Simulation summary

[r2SCAN+U] SrYCoO4 (C2): ρ = 5.96 g/cm³
[r²SCAN] BaSnF4 (Amm2): pressure coefficient of the band gap dE_g/dP = -83.4 meV/GPa, theoretical ∂Eg/∂(ln V) = 3.44 eV, hydrostatic bulk modulus = 41.2 GPa
[r²SCAN] NiAs-type AuSn, -1.2% biaxial strain in the (0001) plane: (0001) out-of-plane strain = 0.881 %
[HSE06 + spin-orbit coupling] beta-RuP4 (P-1), electrons: Seebeck coefficient at 900 K and a carrier concentration of 1e+18 cm⁻³ = -727 uV/K, Seebeck coefficient at 900 K and a carrier concentration of 1e+19 cm⁻³ = -529 uV/K, Seebeck coefficient at 900 K and a carrier concentration of 1e+20 cm⁻³ = -335 uV/K, Seebeck coefficient at 900 K and a carrier concentration of 1e+21 cm⁻³ = -159 uV/K
[PBEsol] ZrSnSe2S2 (C2), 1 + 1 superlattice: average distance from Se to its 2 nearest neighbors = 2.542 angstrom, average distance from S to its 2 nearest neighbors = 2.415 angstrom
[r²SCAN] D03 Fe₃Si, (111) face, terminated by half a layer of Fe over Fe and Si: tensile surface stress τ averaged over in-plane directions = 0.8 N/m
[r²SCAN] Li-Au-In compound Li₂AuIn (F4̄3m): ⟨q_Bader⟩(Li) = 0.86 e, ⟨q_Bader⟩(Au) = -1.62 e, ⟨q_Bader⟩(In) = -0.10 e
[r2SCAN+rVV10] cesium strontium actinium bromide (CsSrAcBr₆) (P3̄1c): energy above the hull (EAH) = 102 meV atom⁻¹, cohesive energy = 3.96 eV per atom, ρ = 3.86 g/cm³, spin-orbit-corrected formation energy per atom = -2.243 eV per atom